{"formula": "In2TeSe2", "sg": "I41md", "xc": "r²SCAN and r²SCAN+rVV10", "electronic permittivity": 5.95, "ionic permittivity": 2.83, "refractive index": 2.44, "birefringence": 0.081, "reflectance below the gap": 0.175, "electronic polarisability [Å³ per formula unit]": 25.2}
{"formula": "Sr2LaMoO6", "sg": "P21/c", "xc": "hybrid DFT (HSE06)", "computed band gap [eV]": 1.6}
{"formula": "Mg3Ta2O8", "sg": "Cmce", "xc": "r²SCAN shifted to the HSE06 gap", "onset of direct absorption at 1 per μm [eV]": 6.73, "computed onset above band gap [eV]": 0.43, "onset of direct absorption at 10 per μm [eV]": 6.95, "direct absorption at 589 nm [per μm]": 0.00, "efficiency of an ideal solar cell 0.5 μm thick by direct absorption [%]": 0.0}
{"formula": "YRu2GeSi", "sg": "I4mm", "case": "+3% biaxial strain in the (001) plane, other dimensions held", "xc": "hybrid DFT (HSE06)", "lowest optical phonon at the zone centre (negative if imaginary) [cm⁻¹]": 113.6}
{"formula": "Mg2SnSe4", "sg": "I-4", "xc": "r²SCAN+rVV10", "bulk modulus [GPa]": 33}
{"formula": "ZrTi2O6", "sg": "Cm", "xc": "r²SCAN shifted to the HSE06 gap", "refractive index at 589 nm (along c)": 2.22, "refractive index at 589 nm (along b)": 2.28, "refractive index at 589 nm (perpendicular to the bc plane)": 2.30}
{"formula": "Cs2SrGeBr6", "sg": "Fm-3m", "xc": "r²SCAN+rVV10", "band centre from the valence band top (filled shells, Br 4p) [eV]": -1.85}
{"formula": "ScAuPtZn", "sg": "F-43m", "xc": "PET-OMat-S (machine-learned potential)", "bulk modulus [GPa]": 126}